[r²SCAN+SOC] Hf2WN (Immm): unit cell volume = 128.0 Å³, number of formula units Z = 2, volume per atom = 16.00 Å³
[r2SCAN] SrLa (#129): unit cell volume (Z = 2) = 187.0 Å³
[rev-vdW-DF2] Mo2W2S7Te (#156): conventional cell volume = 225.8 Å³, number of formula units Z = 1
[PBEsol] V4Co4N (#44): volume of the unit cell (Z = 2) = 193.6 Å³